First-principles data

With r2SCAN+rVV10, we obtain for Rb6HgS4 (P63mc) a calculated density of 3.83 g/cm3, a decomposition energy (negative if stable) of -33 meV atom⁻¹ and an E_coh of 2.79 eV per atom. In experiments on Rb6HgS4 (P63mc), the density is 3.8 g/cm³ (hexagonal).
With r2SCAN meta-GGA, we obtain for PdBi (Cmc21) a calculated density of 12.21 g/cm3, a decomposition energy (negative if stable) of 42 meV atom⁻¹, an E_coh of 3.45 eV per atom and a density of states at the Fermi level of 0.41 per eV per atom. When PdBi (sobolevskite, P63/mmc) is measured, the density is 11.88 g/cm³ (X-ray density).
Calculations on strontium hafnate (Pnma) with r2SCAN meta-GGA yield a calculated density of 7.64 g/cm3, a decomposition energy (negative if stable) of -49 meV atom⁻¹ and an E_coh of 6.99 eV per atom. Experimentally, SrHfO3 (Pnma) has a density of 7.6 g/cm³ (orthorhombic perovskite).
Calculations on CoMn2TaO6 (Ibca) with r2SCAN meta-GGA yield a calculated density of 6.55 g/cm3, a decomposition energy (negative if stable) of 67 meV atom⁻¹ and an E_coh of 5.82 eV per atom.